Simulation summary

tetragonal Ni3Pt in I4/mmm
functional: PBEsol
ħω_p (majority spin): 4.4 eV
majority-spin DOS at E_F: 0.22 per eV per atom
λ (majority spin): 0.083
λ_tr (majority spin): 0.083
minority-spin plasma energy: 3.9 eV
density of states at the Fermi energy in the minority spin channel: 1.18 per eV per atom

NiAs-type CrTe in P63/mmc
functional: PBEsol
ħω_p (majority spin): 3.7 eV
majority-spin DOS at E_F: 0.58 per eV per atom
λ (majority spin): 0.69
λ_tr (majority spin): 0.77
minority-spin plasma energy: 2.3 eV
density of states at the Fermi energy in the minority spin channel: 0.22 per eV per atom

orthorhombic BaPd in Cmcm
functional: r2SCAN
plasma energy ħω_p: 1.6 eV
rms Fermi velocity √⟨v_F²⟩: 0.46 ×10⁶ m/s
density of states at the Fermi level for both spins: 0.14 per eV per atom
λ: 0.09
transport electron-phonon coupling constant: 0.09
energy below which phonons contribute 50% of the transport coupling constant λ_tr: 7.2 meV

B2 RhAl in Pm-3m
functional: r2SCAN
plasma energy ħω_p: 5.0 eV
rms Fermi velocity √⟨v_F²⟩: 0.76 ×10⁶ m/s
ω_log: 21 meV
root-mean-square phonon energy ħω_2 weighted by electron–phonon coupling: 26 meV
λ⟨ω²⟩: 76 meV²
phonon energy at 50% of the integrated e-ph coupling strength λ: 20 meV

monoclinic TiGeSi in C2/c
functional: r2SCAN
plasma energy ħω_p: 5.2 eV
rms Fermi velocity √⟨v_F²⟩: 0.65 ×10⁶ m/s
density of states at the Fermi level for both spins: 0.36 per eV per atom
λ: 0.32
transport electron-phonon coupling constant: 0.33
energy below which phonons contribute 50% of the transport coupling constant λ_tr: 27 meV

hexagonal Ti4GeC3 in P63/mmc
functional: r2SCAN
plasma energy ħω_p: 3.8 eV
rms Fermi velocity √⟨v_F²⟩: 0.46 ×10⁶ m/s
density of states at the Fermi level for both spins: 0.32 per eV per atom
λ: 0.30
transport electron-phonon coupling constant: 0.34
energy below which phonons contribute 50% of the transport coupling constant λ_tr: 33 meV

monoclinic NiPdSi2 in P21/m
functional: r2SCAN
plasma energy ħω_p: 5.2 eV
rms Fermi velocity √⟨v_F²⟩: 0.68 ×10⁶ m/s
ω_log: 20 meV
root-mean-square phonon energy ħω_2 weighted by electron–phonon coupling: 25 meV
λ⟨ω²⟩: 210 meV²
phonon energy at 50% of the integrated e-ph coupling strength λ: 19 meV

tetragonal Sr2IrPt3Al4 in P-4m2
functional: PBEsol with spin–orbit coupling
plasma energy ħω_p: 3.7 eV
rms Fermi velocity √⟨v_F²⟩: 0.46 ×10⁶ m/s
density of states at the Fermi level for both spins: 0.48 per eV per atom
λ: 0.34
transport electron-phonon coupling constant: 0.35
energy below which phonons contribute 50% of the transport coupling constant λ_tr: 12 meV

tetragonal Y2CuAuAl6 in P4mm
functional: PBEsol with spin–orbit coupling
plasma energy ħω_p along a: 4.4 eV
ω_p (E ∥ c): 3.0 eV

UPd2Si2 in I4/mmm
functional: PBEsol
Drude plasma frequency for carriers of each spin separately: 1.3 eV
density of states at the Fermi level per spin: 0.50 per eV per atom
EPC constant λ (each spin): 0.15
transport electron-phonon coupling constant for each spin channel: 0.18

orthorhombic PrNiGa in Pnma
functional: r2SCAN
plasma energy ħω_p: 2.8 eV
rms Fermi velocity √⟨v_F²⟩: 0.31 ×10⁶ m/s
density of states at the Fermi level for both spins: 0.60 per eV per atom
λ: 0.56
transport electron-phonon coupling constant: 0.56
energy below which phonons contribute 50% of the transport coupling constant λ_tr: 11 meV

tetragonal Sc4NbRu5 in P4/mmm
functional: r2SCAN
plasma energy ħω_p: 5.8 eV
rms Fermi velocity √⟨v_F²⟩: 0.65 ×10⁶ m/s
ω_log: 19 meV
root-mean-square phonon energy ħω_2 weighted by electron–phonon coupling: 22 meV
λ⟨ω²⟩: 110 meV²
phonon energy at 50% of the integrated e-ph coupling strength λ: 19 meV

tetragonal Nb3Au2 in I4/mmm
functional: PBEsol with spin–orbit coupling
plasma energy ħω_p: 4.3 eV
rms Fermi velocity √⟨v_F²⟩: 0.42 ×10⁶ m/s
ω_log: 15 meV
root-mean-square phonon energy ħω_2 weighted by electron–phonon coupling: 19 meV
λ⟨ω²⟩: 170 meV²
phonon energy at 50% of the integrated e-ph coupling strength λ: 19 meV

orthorhombic NiPtCuGa in Pmmm
functional: PBEsol with spin–orbit coupling
plasma energy ħω_p: 3.7 eV
rms Fermi velocity √⟨v_F²⟩: 0.48 ×10⁶ m/s
density of states at the Fermi level for both spins: 0.28 per eV per atom
λ: 0.15
transport electron-phonon coupling constant: 0.16
energy below which phonons contribute 50% of the transport coupling constant λ_tr: 14 meV

tetragonal Mg2RhAu in P4/mmm
functional: PBEsol with spin–orbit coupling
plasma energy ħω_p: 5.0 eV
rms Fermi velocity √⟨v_F²⟩: 0.72 ×10⁶ m/s
ω_log: 12 meV
root-mean-square phonon energy ħω_2 weighted by electron–phonon coupling: 18 meV
λ⟨ω²⟩: 52 meV²
phonon energy at 50% of the integrated e-ph coupling strength λ: 9.4 meV

tetragonal Pd5SnP in P4/mmm
functional: r2SCAN
plasma energy ħω_p: 4.6 eV
rms Fermi velocity √⟨v_F²⟩: 0.54 ×10⁶ m/s
density of states at the Fermi level for both spins: 0.43 per eV per atom
λ: 0.36
transport electron-phonon coupling constant: 0.40
energy below which phonons contribute 50% of the transport coupling constant λ_tr: 12 meV

cubic Rh2MnAl in Fm-3m
functional: PBEsol
Drude plasma frequency for carriers of each spin separately: 2.4 eV
density of states at the Fermi level per spin: 0.29 per eV per atom
EPC constant λ (each spin): 0.21
transport electron-phonon coupling constant for each spin channel: 0.23

hexagonal Zr6GaBi2 in P-62m
functional: PBEsol with spin–orbit coupling
plasma energy ħω_p: 2.0 eV
rms Fermi velocity √⟨v_F²⟩: 0.32 ×10⁶ m/s
density of states at the Fermi level for both spins: 0.33 per eV per atom
λ: 0.16
transport electron-phonon coupling constant: 0.17
energy below which phonons contribute 50% of the transport coupling constant λ_tr: 18 meV

ScMg2Rh3 in P-3m1
functional: r2SCAN
plasma energy ħω_p: 6.0 eV
rms Fermi velocity √⟨v_F²⟩: 0.73 ×10⁶ m/s
density of states at the Fermi level for both spins: 0.40 per eV per atom
λ: 0.13
transport electron-phonon coupling constant: 0.14
energy below which phonons contribute 50% of the transport coupling constant λ_tr: 16 meV

tetragonal MnCo8 in I4/mmm
functional: PBEsol
ħω_p (majority spin): 4.5 eV
λ (majority spin): 0.20
λ_tr (majority spin): 0.18
minority-spin plasma energy: 3.0 eV
density of states at the Fermi energy in the minority spin channel: 0.94 per eV per atom
λ_ep (minority spin): 0.80

tetragonal SmPd2Ga2 in I4/mmm
functional: r2SCAN
plasma energy ħω_p along a: 5.4 eV
ω_p (E ∥ c): 5.6 eV

hexagonal Ni3Sn in P63/mmc
functional: PBEsol with spin–orbit coupling
plasma energy ħω_p: 4.0 eV
rms Fermi velocity √⟨v_F²⟩: 0.37 ×10⁶ m/s
density of states at the Fermi level for both spins: 0.54 per eV per atom
λ: 0.15
transport electron-phonon coupling constant: 0.16
energy below which phonons contribute 50% of the transport coupling constant λ_tr: 19 meV

hexagonal Zr5ZnSb3 in P63/mcm
functional: PBEsol with spin–orbit coupling
plasma energy ħω_p: 2.5 eV
rms Fermi velocity √⟨v_F²⟩: 0.31 ×10⁶ m/s
density of states at the Fermi level for both spins: 0.47 per eV per atom
λ: 0.27
transport electron-phonon coupling constant: 0.28
energy below which phonons contribute 50% of the transport coupling constant λ_tr: 18 meV

tetragonal YZnSn2 in P4/nmm
functional: PBEsol with spin–orbit coupling
plasma energy ħω_p along a: 5.3 eV
ω_p (E ∥ c): 4.0 eV